[r²SCAN] GdPd2Ge2 in I4/mmm, (101) surface, ending in half a plane of Gd over Pd: surface energy σ = 1.32 J m⁻²
[r²SCAN] AlIn2Sr8 in No. 71: reflectance (λ = 450 nm) = 46 %, reflectance (λ = 550 nm) = 52 %, reflectance (λ = 633 nm) = 53 %, reflectance (λ = 650 nm) = 54 %
[HSE] AgCsS3 in No. 15, (001) slab, 10.3 Å film: calculated minimum vertical band gap = 2.644 eV
[r²SCAN + SOC] BaO7SrTa2 in No. 71, p-type transport: (S²σ/τ)_max at T = 300 K = 9.2 ×10¹⁰ W/(m K² s), (S²σ/τ)_max at T = 600 K = 16 ×10¹⁰ W/(m K² s), (S²σ/τ)_max at T = 900 K = 24 ×10¹⁰ W/(m K² s)